Computed values

Within r²SCAN+rVV10 with HSE06 band edges, an antimony-on-tin substitution in SnF4 (tin(IV) fluoride) (I4/mmm) is found to have a number of unpaired spins in charge state +1 of 0.00, a number of unpaired spins in charge state 0 of 1 and a number of unpaired spins in charge state -1 of 0.00.
Within r²SCAN with HSE06 band edges, a europium-on-yttrium substitution in Sr6Y2Ga4O15 (C2) is found to have a number of unpaired spins in charge state +1 of 5, a number of unpaired spins in charge state 0 of 6 and a number of unpaired spins in charge state -1 of 7.
Within r²SCAN with HSE06 band edges, antisite zinc on the sulfur sublattice in Sr2ZnS3 (Pnma) (Wyckoff position 4c at (0.01, 0.25, 0.4)) is found to have a number of unpaired spins in charge state +2 of 0.00, a number of unpaired spins in charge state +1 of 1, a number of unpaired spins in charge state 0 of 0.00, a number of unpaired spins in charge state -1 of 1 and a number of unpaired spins in charge state -2 of 0.00.
Within r²SCAN with HSE06 band edges, a carbon-on-oxygen substitution in Cd2B2O5 (cadmium pyroborate) (P-1) (on the 2i (0.27, 0.7, 0.06) site) is found to have a number of unpaired spins in charge state +2 of 0.00, a number of unpaired spins in charge state +1 of 1, a number of unpaired spins in charge state 0 of 2, a number of unpaired spins in charge state -1 of 1 and a number of unpaired spins in charge state -2 of 0.00.
Interstitial S in Ga4SnS7 (Pc) was studied in r²SCAN with HSE06 band edges (remark: further charges may be stable), where its number of unpaired spins in charge state +2 equals 0.00, its number of unpaired spins in charge state 0 equals 0.00, its number of unpaired spins in charge state -1 equals 1 and its number of unpaired spins in charge state -2 equals 0.00.
N on In's site in wurtzite InN (P63mc) was studied in r²SCAN with HSE06 band edges, where its number of unpaired spins in charge state +1 equals 1.
Within r²SCAN with HSE06 band edges, a chromium-on-aluminum substitution in Al4GeO8 (C2/m) (on the 4i (0.46, 0, 0.29) site) is found to have a number of unpaired spins in charge state +3 of 0.00, a number of unpaired spins in charge state +2 of 1, a number of unpaired spins in charge state +1 of 2, a number of unpaired spins in charge state 0 of 3 and a number of unpaired spins in charge state -1 of 4.
Within r²SCAN+rVV10 with HSE06 band edges, an indium-on-cadmium substitution in ordered Mg0.5Cd0.5Te (I-42d) is found to have a number of unpaired spins in charge state +1 of 0.00, a number of unpaired spins in charge state 0 of 1 and a number of unpaired spins in charge state -1 of 0.00.
A cobalt-on-germanium substitution in β-germanium disulfide (P21/c) (Wyckoff 4e, x = 0.33, y = 0.15, z = 0.72) was studied in r²SCAN+rVV10 with HSE06 band edges, where its number of unpaired spins in charge state +1 equals 0.00, its number of unpaired spins in charge state 0 equals 3, its number of unpaired spins in charge state -1 equals 4 and its number of unpaired spins in charge state -2 equals 3.
Within r²SCAN with HSE06 band edges, Mn on Ta's site in CaBi2Ta2O9 (Cmc21) (remark: further charges may be stable) is found to have a number of unpaired spins in charge state +1 of 1, a number of unpaired spins in charge state -1 of 3, a number of unpaired spins in charge state -2 of 4 and a number of unpaired spins in charge state -3 of 5.
Within r²SCAN with HSE06 band edges, a nitrogen-on-oxygen substitution in Ba2Sn3O8 (C2/m) (on the 4i (0.09, 0, 0.4) site) is found to have a number of unpaired spins in charge state +3 of 0.00, a number of unpaired spins in charge state +2 of 1, a number of unpaired spins in charge state +1 of 0.00, a number of unpaired spins in charge state 0 of 1 and a number of unpaired spins in charge state -1 of 0.00.
Within r²SCAN with HSE06 band edges, a sulfur-on-phosphorus substitution in alpha-zinc diphosphide (P43212) (Wyckoff 8b, (x, y, z) = (0.01, 0.02, 0.37)) is found to have a number of unpaired spins in charge state +1 of 0.00, a number of unpaired spins in charge state 0 of 1 and a number of unpaired spins in charge state -1 of 0.00.
A potassium-on-barium substitution in Ba2MgB6O12 (R-3) was studied in r²SCAN with HSE06 band edges (remark: further charges may be stable), where its number of unpaired spins in charge state 0 equals 1 and its number of unpaired spins in charge state -1 equals 0.00.
Within r²SCAN+rVV10 with HSE06 band edges, antisite antimony on the sulfur sublattice in Sb2S3 (antimony sulfide) (P-1) (on the 2i (0.28, 0.43, 0.61) site) is found to have a number of unpaired spins in charge state +3 of 0.00, a number of unpaired spins in charge state +1 of 0.00, a number of unpaired spins in charge state 0 of 1 and a number of unpaired spins in charge state -1 of 0.00.
Antisite arsenic on the gallium sublattice in ordered GaAs0.25P0.75 (P-43m) was studied in r²SCAN with HSE06 band edges, where its number of unpaired spins in charge state +2 equals 0.00, its number of unpaired spins in charge state +1 equals 1, its number of unpaired spins in charge state 0 equals 0.00 and its number of unpaired spins in charge state -1 equals 1.
Sb on Sn's site in MgHgSn2P4 (I-4) (site 2d at 0 0.5 0.75) was studied in r²SCAN+rVV10 with HSE06 band edges, where its number of unpaired spins in charge state +1 equals 0.00 and its number of unpaired spins in charge state 0 equals 1.
Within r²SCAN+rVV10 with HSE06 band edges, a missing phosphorus atom in Ca8AsP3I4 (R-3m) (remark: further charges may be stable) is found to have a number of unpaired spins in charge state +2 of 1 and a number of unpaired spins in charge state +1 of 0.00.
Interstitial hydrogen in ordered W0.5Mo0.5S2 (P-6m2) was studied in r²SCAN+rVV10 with HSE06 band edges (remark: further charges may be stable), where its number of unpaired spins in charge state +1 equals 0.00 and its number of unpaired spins in charge state 0 equals 1.
Within r²SCAN with HSE06 band edges, C on N's site in GaAl3N4 (P-43m) is found to have a number of unpaired spins in charge state +1 of 2, a number of unpaired spins in charge state 0 of 1 and a number of unpaired spins in charge state -1 of 0.00.
S vacancy in Al2CS (P-4m2) was studied in r²SCAN with HSE06 band edges (remark: further charges may be stable), where its number of unpaired spins in charge state +2 equals 0.00 and its number of unpaired spins in charge state +1 equals 1.
Within r²SCAN+rVV10 with HSE06 band edges, F on O's site in C14H8Cu2N6O (C2/c) is found to have a number of unpaired spins in charge state 0 of 1 and a number of unpaired spins in charge state -1 of 0.00.
Within r²SCAN+rVV10 with HSE06 band edges, a nitrogen-on-selenium substitution in Ba2HfSe2S2 (I4/mmm) (remark: further charges may be stable) is found to have a number of unpaired spins in charge state 0 of 1 and a number of unpaired spins in charge state -1 of 0.00.
Within r²SCAN with HSE06 band edges, interstitial titanium in ZnSe (zinc selenide) (remark: further charges may be stable) is found to have a number of unpaired spins in charge state +4 of 0.00, a number of unpaired spins in charge state +3 of 1, a number of unpaired spins in charge state +2 of 2 and a number of unpaired spins in charge state +1 of 3.
F on S's site in MgS (R3m) (site 3a at 0 0 0.53) was studied in r²SCAN with HSE06 band edges, where its number of unpaired spins in charge state +1 equals 0.00, its number of unpaired spins in charge state 0 equals 1 and its number of unpaired spins in charge state -1 equals 0.00.